* CuAgF$_{3}$ (P2$_{1}$/c): r2SCAN+U+rVV10 K$_{0}$ 91 GPa
* AlBe$_{2}$Zr$_{2}$ (P4/mbm): r2SCAN meta-GGA bare plasma frequency ω$_{pl}$ 3.36 eV, √⟨v_F²⟩ 3.59 ×10⁵ m/s, ρλ 16.2 ×10⁻¹⁶ Ω m², minimum plasma frequency 3.32 eV, plasma frequency along the direction where it is highest 3.42 eV, ρ × λ (best axis) 15.2 ×10⁻¹⁶ Ω m²